Calculated properties

LiNbO3-type ZnGeO3 (R3c), temperature: 300, bands: hse06, carriers: electrons, doping: 19
functional: AMSET (r2SCAN's bands fitted to HSE06's, with spin-orbit coupling)
electron mobility at 300 K (AMSET): 232 cm²/(V s)
electron drift mobility along the second-best axis at T = 300 K from AMSET: 231 cm²/(V s)
POP share of the total electron scattering rate at 300 K (pure crystal): 90 %
Fröhlich scattering rate for electrons in the pristine material at 300 K: 24.6 per ps
μe (n = 10¹⁹ cm⁻³, 300 K, AMSET): 179 cm²/(V s)
n-type electrical conductivity from AMSET at a carrier density of 10¹⁹ cm⁻³ and T = 300 K: 287 S/cm